First-principles data

## BaTeS2 (space group Imm2)
r²SCAN results
powder SHG coefficient: 6.47 pm/V
maximum second-order NLO coefficient d for co-polarized fundamental and SH waves: 15.2 pm/V
Miller's rule coefficient Δ: 0.061 pm/V

## ordered PbS0.25Se0.75 (space group R-3m)
r2SCAN50+SOC results
V/N: 28 Å³ per atom

## PrIn2Cl5 (space group Pnma)
r2SCAN+rVV10 results
electron DOS mass m_de: 1.3 mₑ
effective density of states at the conduction band edge at 300 K: 3.9e+19 cm⁻³
energy difference between the first and second conduction bands: 0.00 eV
effective mass (holes): 0.59 mₑ
m*_DOS,h: 0.64 mₑ
valence band effective density of states N_v at 300 K: 1.3e+19 cm⁻³

## Sc4IrAg3 (space group P4/mmm)
MS0 results
V/N: 19 Å³ per atom

## NbN(100) [Fm-3m]/YCuO2(11-22) [P63/mmc] interface
r2SCAN+rVV10 results
closest atomic contact across the interface: 2.12 Å
dipole potential step across the interface: 1.02 eV

## GaNbO4 (space group C2/m)
r²SCAN results
density: 5.04 g/cm3
energy above the convex hull of competing phases: -11 meV atom⁻¹
cohesive energy (E_coh): 6.00 eV per atom

## Ca2MgAl3 (space group R-3m)
r²SCAN results
volume-specific absorption cross-section σ_abs/V of a small sphere in H₂O (400–700 nm): 19 μm²/μm³
volume-specific absorption cross-section σ_abs/V of a small sphere in H₂O (700–1350 nm): 4.9 μm²/μm³

## Ga2Se3 (space group C2/m), temperature: 900, bands: hse06, carriers: holes, doping: 19
perturbation theory (r2SCAN) results
ε_∞ (AMSET input): 6.1

## Y4Pd12Zn (space group Im-3m)
r²SCAN results
bulk modulus B: 137 GPa

## ordered Sr0.5Ca0.5GaN (space group P4mm)
r²SCAN results
square root of the c-axis mean-square displacement (MSD) of Sr at 298 K: 0.079 Å
r.m.s. amplitude of thermal vibration of Sr transverse to the c-axis at T = 298 K: 0.078 Å
square root of the c-axis mean-square displacement (MSD) of Ca at 298 K: 0.089 Å
r.m.s. amplitude of thermal vibration of Ca transverse to the c-axis at T = 298 K: 0.093 Å
square root of the c-axis mean-square displacement (MSD) of Ga at 298 K: 0.072 Å
r.m.s. amplitude of thermal vibration of Ga transverse to the c-axis at T = 298 K: 0.118 Å

## LaPd2Pt2Ag (space group Imm2)
r²SCAN results
near-Fermi-level density of states (DOS, window half-width ≈ 0.2 eV): 0.748 states/eV per atom
Hill shear modulus: 53.17 GPa
Young's modulus (Voigt–Reuss–Hill average): 142.4 GPa
VRH Poisson's ratio: 0.339
longitudinal wave velocity of the polycrystalline aggregate: 4.141 km s⁻¹
v_t (polycrystal): 2.043 km s⁻¹

## LiNiCo2F8 (space group Cmmm)
HSE results
max abs(m) in Co atomic spheres: 2.94 μB
max abs(m) in Ni atomic spheres: 1.75 μB
max abs(m) in F atomic spheres: 0.13 μB